{"compound": "Ba5P4", "space_group": "Cmce, #64", "system": "(001) biaxial strain, ε = +3%", "method": "r2SCAN meta-GGA", "largest Ba–ligand distance in the first coordination shell [Å]": 4.071, "lattice strain perpendicular to the (001) planes [%]": -1.710}